First-principles data

Within r2SCAN, Ti₂Cr₂C₃ in R3̄m (remark: doubtful: a missing or small moment may come from starting with too little spin, or none) is found to have a cell volume (hexagonal axes) of 214.7 Å³ and a number of formula units Z of 3.
Within PBEsol, TiHfNi in Fmmm is found to have a cell volume of 379.6 Å³ and a number of formula units Z of 8.
KLaAu₄O₈ in I4̄ was studied in PBEsol, where its cell volume equals 391.8 Å³ and its number of formula units Z equals 2.
Within r2SCAN, IrPdGe2 in Pmn21 is found to have a cell volume (Z = 2) of 126.2 Å³ and a volume per atom of 15.78 Å³.
lanthanum scandium oxide in I4/mcm was studied in r2SCAN, where its cell volume equals 263.7 Å³, its number of atoms in the cell equals 20 and its volume per atom equals 13.19 Å³.
ordered Cd₀.₈Zn₀.₂ in P3̄m1 was studied in r2SCAN, where its cell volume equals 102.0 Å³ and its number of atoms in the cell equals 5.
Rb2KBa2W2O8(AsO4) in P-1 was studied in r2SCAN0, where its cell volume (Z = 2) equals 818.8 Å³.
SnWO₃ in P1̄ was studied in r2SCAN+rVV10, where its cell volume (10 atoms) equals 151.2 Å³ and its volume per atom equals 15.12 Å³.
Within EAM (force field), Mg in R-3m is found to have a cell volume (hexagonal axes) of 208.0 Å³ and a number of atoms in the cell of 9.
titania in P3₁21 was studied in PBE, where its cell volume (9 atoms) equals 181.0 Å³.
Ca₃RhN₃ in Cmcm was studied in r2SCAN, where its cell volume (Z = 4) equals 435.4 Å³.
Within r2SCAN, Nb₄GaGe in P4/mcc is found to have a cell volume (Z = 2) of 204.4 Å³.
MgCd3Se3Te in Pmm2 was studied in PBEsol, where its cell volume equals 185.4 Å³ and its number of formula units Z equals 1.
MgHf₃N₄ in I4/mmm was studied in r2SCAN, where its cell volume equals 180.3 Å³, its number of atoms in the cell equals 16 and its volume per atom equals 11.27 Å³.
strontium hexafluoroplumbate(IV) in R3̄ was studied in PBEsol, where its cell volume (hexagonal axes) equals 533.9 Å³ and its number of formula units Z equals 3.
CuH in P63mc was studied in LAK, where its cell volume equals 33.60 Å³ and its number of formula units Z equals 2.